Simulation summary

TaNb2Ag6In3 (Cmmm)
functional: PBEsol
elastic Debye temperature: 221.0 K

InGaAs<sub>2</sub> (P3m1, trigonal), superlattice, 2/2 stacking
functional: GFN1-xTB (tight binding)
elastic Debye temperature: 201.3 K